First-principles data

formula; space group; method; result
C₁₇H₁₆Cl₂N₂; #2; r2SCAN+rVV10; volume of the unit cell (Z = 2) 748.1 Å³
Cl4 H2 S1 Zn4; #186; HSE; "cell volume 1593 Å³; number of atoms in the cell 66"
Al1 Ga1 Se5; #82; r²SCAN; "volume of the conventional unit cell 353.9 Å³; number of formula units Z 2"
SrAgCrTe3; P21/m; PET-OMat-S (machine-learned potential); volume of the unit cell (12 atoms) 333.7 Å³